First-principles data

With r2SCAN+U+rVV10, we obtain for γ-iron(III) oxyhydroxide (FeO(OH)) (No. 36) a heat capacity C_v at 50 K of 5.2 J/(mol K), a heat capacity C_v at 100 K of 20.0 J/(mol K), a heat capacity C_v at 200 K of 46.0 J/(mol K), a heat capacity C_v at 298 K of 61.2 J/(mol K), a heat capacity C_v at 600 K of 80.4 J/(mol K) and a heat capacity C_v at 1000 K of 88.8 J/(mol K). Experimentally, FeO(OH) (goethite, Pnma) has a heat capacity of 74.32 J/(mol K).

With r2SCAN, we obtain for ZnGe(PO4)2 (C2/m) a heat capacity C_v at 50 K of 24 J/(mol K), a heat capacity C_v at 100 K of 68 J/(mol K), a heat capacity C_v at 200 K of 143 J/(mol K), a heat capacity C_v at 298 K of 191 J/(mol K), a heat capacity C_v at 600 K of 257 J/(mol K) and a heat capacity C_v at 1000 K of 282 J/(mol K).

Calculations on Y2MgZrO6 (No. 14) with r2SCAN yield a heat capacity C_v at 50 K of 25 J/(mol K), a heat capacity C_v at 100 K of 75 J/(mol K), a heat capacity C_v at 200 K of 156 J/(mol K), a heat capacity C_v at 298 K of 196 J/(mol K), a heat capacity C_v at 600 K of 233 J/(mol K) and a heat capacity C_v at 1000 K of 243 J/(mol K).

Calculations on MnAlSi (No. 107) with r2SCAN yield a heat capacity C_v at 50 K of 3.0 J/(mol K), a heat capacity C_v at 100 K of 19.8 J/(mol K), a heat capacity C_v at 200 K of 48.9 J/(mol K), a heat capacity C_v at 298 K of 60.9 J/(mol K), a heat capacity C_v at 600 K of 71.1 J/(mol K) and a heat capacity C_v at 1000 K of 73.5 J/(mol K).

With r2SCAN+U+rVV10, we obtain for Cs2KCoCl6 (No. 71) a heat capacity C_v at 50 K of 117 J/(mol K), a heat capacity C_v at 100 K of 184 J/(mol K), a heat capacity C_v at 200 K of 227 J/(mol K), a heat capacity C_v at 298 K of 239 J/(mol K), a heat capacity C_v at 600 K of 247 J/(mol K) and a heat capacity C_v at 1000 K of 248 J/(mol K).

With r2SCAN+rVV10, we obtain for C24H20BCs (caesium tetraphenylborate) (No. 121) a heat capacity C_v at 50 K of 92 J/(mol K), a heat capacity C_v at 100 K of 161 J/(mol K), a heat capacity C_v at 200 K of 267 J/(mol K), a heat capacity C_v at 298 K of 386 J/(mol K), a heat capacity C_v at 600 K of 690 J/(mol K) and a heat capacity C_v at 1000 K of 883 J/(mol K).

With r2SCAN, we obtain for K2SiO2(NH2)2 (No. 14) a heat capacity C_v at 50 K of 37 J/(mol K), a heat capacity C_v at 100 K of 80 J/(mol K), a heat capacity C_v at 200 K of 125 J/(mol K), a heat capacity C_v at 298 K of 156 J/(mol K), a heat capacity C_v at 600 K of 205 J/(mol K) and a heat capacity C_v at 1000 K of 231 J/(mol K).

With r2SCAN+U, we obtain for Ba2MnO4 (No. 139) a heat capacity C_v at 50 K of 28.0 J/(mol K), a heat capacity C_v at 100 K of 70.7 J/(mol K), a heat capacity C_v at 200 K of 124.6 J/(mol K), a heat capacity C_v at 298 K of 147.0 J/(mol K), a heat capacity C_v at 600 K of 166.6 J/(mol K) and a heat capacity C_v at 1000 K of 171.5 J/(mol K).

Calculations on SrY2S4 (No. 62) with r2SCAN yield a heat capacity C_v at 50 K of 42.7 J/(mol K), a heat capacity C_v at 100 K of 101.5 J/(mol K), a heat capacity C_v at 200 K of 148.4 J/(mol K), a heat capacity C_v at 298 K of 161.7 J/(mol K), a heat capacity C_v at 600 K of 171.5 J/(mol K) and a heat capacity C_v at 1000 K of 173.6 J/(mol K).

With r2SCAN+rVV10, we obtain for Sr5CaTe6 (C2/m) a heat capacity C_v at 50 K of 156 J/(mol K), a heat capacity C_v at 100 K of 248 J/(mol K), a heat capacity C_v at 200 K of 284 J/(mol K), a heat capacity C_v at 298 K of 293 J/(mol K), a heat capacity C_v at 600 K of 298 J/(mol K) and a heat capacity C_v at 1000 K of 299 J/(mol K).

With r2SCAN+rVV10, we obtain for Cs3Re3S4I4 (No. 225) a heat capacity C_v at 50 K of 158 J/(mol K), a heat capacity C_v at 100 K of 231 J/(mol K), a heat capacity C_v at 200 K of 301 J/(mol K), a heat capacity C_v at 298 K of 325 J/(mol K), a heat capacity C_v at 600 K of 343 J/(mol K) and a heat capacity C_v at 1000 K of 347 J/(mol K).

With r2SCAN, we obtain for TiRuRhGa (F-43m) a heat capacity C_v at 50 K of 15.2 J/(mol K), a heat capacity C_v at 100 K of 52.8 J/(mol K), a heat capacity C_v at 200 K of 83.2 J/(mol K), a heat capacity C_v at 298 K of 92.0 J/(mol K), a heat capacity C_v at 600 K of 97.6 J/(mol K) and a heat capacity C_v at 1000 K of 99.2 J/(mol K).

Calculations on Rb2YPuO6 (Fm-3m) with r2SCAN yield a heat capacity C_v at 50 K of 49 J/(mol K), a heat capacity C_v at 100 K of 114 J/(mol K), a heat capacity C_v at 200 K of 183 J/(mol K), a heat capacity C_v at 298 K of 212 J/(mol K), a heat capacity C_v at 600 K of 238 J/(mol K) and a heat capacity C_v at 1000 K of 245 J/(mol K).

With r2SCAN+U, we obtain for FeTi2O5 (ferrous dititanate) (No. 15) a heat capacity C_v at 50 K of 14.4 J/(mol K), a heat capacity C_v at 100 K of 53.6 J/(mol K), a heat capacity C_v at 200 K of 117.6 J/(mol K), a heat capacity C_v at 298 K of 151.2 J/(mol K), a heat capacity C_v at 600 K of 184.8 J/(mol K) and a heat capacity C_v at 1000 K of 193.6 J/(mol K).

With r2SCAN+U, we obtain for SrMo3(BO3)4 (No. 1) a heat capacity C_v at 50 K of 42 J/(mol K), a heat capacity C_v at 100 K of 126 J/(mol K), a heat capacity C_v at 200 K of 244 J/(mol K), a heat capacity C_v at 298 K of 316 J/(mol K), a heat capacity C_v at 600 K of 424 J/(mol K) and a heat capacity C_v at 1000 K of 466 J/(mol K).

With r2SCAN, we obtain for NaInGe2O6 (No. 15) a heat capacity C_v at 50 K of 32 J/(mol K), a heat capacity C_v at 100 K of 85 J/(mol K), a heat capacity C_v at 200 K of 152 J/(mol K), a heat capacity C_v at 298 K of 187 J/(mol K), a heat capacity C_v at 600 K of 228 J/(mol K) and a heat capacity C_v at 1000 K of 241 J/(mol K).

With r2SCAN, we obtain for Rb3Li2GaMo4O16 (No. 122) a heat capacity C_v at 50 K of 156 J/(mol K), a heat capacity C_v at 100 K of 273 J/(mol K), a heat capacity C_v at 200 K of 413 J/(mol K), a heat capacity C_v at 298 K of 491 J/(mol K), a heat capacity C_v at 600 K of 590 J/(mol K) and a heat capacity C_v at 1000 K of 627 J/(mol K).

Calculations on LaInPO (No. 166) with r2SCAN yield a heat capacity C_v at 50 K of 24.8 J/(mol K), a heat capacity C_v at 100 K of 52.8 J/(mol K), a heat capacity C_v at 200 K of 80.4 J/(mol K), a heat capacity C_v at 298 K of 90.0 J/(mol K), a heat capacity C_v at 600 K of 97.2 J/(mol K) and a heat capacity C_v at 1000 K of 98.8 J/(mol K).

With r2SCAN, we obtain for HoPS4 (I41/acd) a heat capacity C_v at 50 K of 36.6 J/(mol K), a heat capacity C_v at 100 K of 74.4 J/(mol K), a heat capacity C_v at 200 K of 112.2 J/(mol K), a heat capacity C_v at 298 K of 128.4 J/(mol K), a heat capacity C_v at 600 K of 143.4 J/(mol K) and a heat capacity C_v at 1000 K of 147.6 J/(mol K).

With r2SCAN+rVV10, we obtain for Ag2CdSiSe3S (Cm) a heat capacity C_v at 50 K of 80.8 J/(mol K), a heat capacity C_v at 100 K of 131.2 J/(mol K), a heat capacity C_v at 200 K of 172.0 J/(mol K), a heat capacity C_v at 298 K of 184.8 J/(mol K), a heat capacity C_v at 600 K of 196.0 J/(mol K) and a heat capacity C_v at 1000 K of 198.4 J/(mol K).

Calculations on Sr4SbNTe (Cmcm) with r2SCAN+rVV10 yield a heat capacity C_v at 50 K of 80.5 J/(mol K), a heat capacity C_v at 100 K of 129.5 J/(mol K), a heat capacity C_v at 200 K of 157.5 J/(mol K), a heat capacity C_v at 298 K of 165.9 J/(mol K), a heat capacity C_v at 600 K of 172.2 J/(mol K) and a heat capacity C_v at 1000 K of 173.6 J/(mol K).

Calculations on YCoTeO6 (P-31c) with r2SCAN+U yield a heat capacity C_v at 50 K of 17.1 J/(mol K), a heat capacity C_v at 100 K of 54.0 J/(mol K), a heat capacity C_v at 200 K of 118.8 J/(mol K), a heat capacity C_v at 298 K of 159.3 J/(mol K), a heat capacity C_v at 600 K of 204.3 J/(mol K) and a heat capacity C_v at 1000 K of 216.9 J/(mol K).

With r2SCAN, we obtain for Li2SnTeO6 (No. 34) a heat capacity C_v at 50 K of 20 J/(mol K), a heat capacity C_v at 100 K of 64 J/(mol K), a heat capacity C_v at 200 K of 139 J/(mol K), a heat capacity C_v at 298 K of 182 J/(mol K), a heat capacity C_v at 600 K of 228 J/(mol K) and a heat capacity C_v at 1000 K of 241 J/(mol K).

With r2SCAN+U, we obtain for Mn-cordierite (Mn2Al4Si5O18) a heat capacity C_v at 50 K of 58 J/(mol K), a heat capacity C_v at 100 K of 174 J/(mol K), a heat capacity C_v at 200 K of 348 J/(mol K), a heat capacity C_v at 298 K of 461 J/(mol K), a heat capacity C_v at 600 K of 624 J/(mol K) and a heat capacity C_v at 1000 K of 682 J/(mol K).

Calculations on SrSc4Si5O17 (No. 11) with r2SCAN yield a heat capacity C_v at 50 K of 49 J/(mol K), a heat capacity C_v at 100 K of 159 J/(mol K), a heat capacity C_v at 200 K of 340 J/(mol K), a heat capacity C_v at 298 K of 448 J/(mol K), a heat capacity C_v at 600 K of 591 J/(mol K) and a heat capacity C_v at 1000 K of 640 J/(mol K).

With r2SCAN, we obtain for KLiSi2O5 (No. 4) a heat capacity C_v at 50 K of 27.0 J/(mol K), a heat capacity C_v at 100 K of 62.1 J/(mol K), a heat capacity C_v at 200 K of 114.3 J/(mol K), a heat capacity C_v at 298 K of 147.6 J/(mol K), a heat capacity C_v at 600 K of 195.3 J/(mol K) and a heat capacity C_v at 1000 K of 212.4 J/(mol K).

Calculations on Sc2VMoO6 (R3) with r2SCAN+U yield a heat capacity C_v at 50 K of 14 J/(mol K), a heat capacity C_v at 100 K of 60 J/(mol K), a heat capacity C_v at 200 K of 146 J/(mol K), a heat capacity C_v at 298 K of 190 J/(mol K), a heat capacity C_v at 600 K of 232 J/(mol K) and a heat capacity C_v at 1000 K of 243 J/(mol K).

Calculations on beta-iron monoboride (FeB) (No. 62) with r2SCAN yield a heat capacity C_v at 50 K of 2.2 J/(mol K), a heat capacity C_v at 100 K of 11.4 J/(mol K), a heat capacity C_v at 200 K of 26.6 J/(mol K), a heat capacity C_v at 298 K of 35.6 J/(mol K), a heat capacity C_v at 600 K of 45.2 J/(mol K) and a heat capacity C_v at 1000 K of 48.2 J/(mol K). In the lab, it shows a heat capacity of 50.2 J/(mol K) (orthorhombic, 298.15 K).

With r2SCAN, we obtain for CaTa2O6 (C2/m) a heat capacity C_v at 50 K of 27.0 J/(mol K), a heat capacity C_v at 100 K of 75.6 J/(mol K), a heat capacity C_v at 200 K of 136.8 J/(mol K), a heat capacity C_v at 298 K of 169.2 J/(mol K), a heat capacity C_v at 600 K of 206.1 J/(mol K) and a heat capacity C_v at 1000 K of 216.9 J/(mol K).

Calculations on KNiAsO4 (No. 148) with r2SCAN+U yield a heat capacity C_v at 50 K of 22.4 J/(mol K), a heat capacity C_v at 100 K of 61.6 J/(mol K), a heat capacity C_v at 200 K of 108.5 J/(mol K), a heat capacity C_v at 298 K of 133.0 J/(mol K), a heat capacity C_v at 600 K of 161.0 J/(mol K) and a heat capacity C_v at 1000 K of 169.4 J/(mol K).

Calculations on SrNb5O8 (No. 83) with r2SCAN yield a heat capacity C_v at 50 K of 39 J/(mol K), a heat capacity C_v at 100 K of 112 J/(mol K), a heat capacity C_v at 200 K of 223 J/(mol K), a heat capacity C_v at 298 K of 276 J/(mol K), a heat capacity C_v at 600 K of 328 J/(mol K) and a heat capacity C_v at 1000 K of 342 J/(mol K).

Calculations on CsCu2ICl2 (P21/m) with r2SCAN+rVV10 yield a heat capacity C_v at 50 K of 79.8 J/(mol K), a heat capacity C_v at 100 K of 118.8 J/(mol K), a heat capacity C_v at 200 K of 140.4 J/(mol K), a heat capacity C_v at 298 K of 145.2 J/(mol K), a heat capacity C_v at 600 K of 148.8 J/(mol K) and a heat capacity C_v at 1000 K of 149.4 J/(mol K).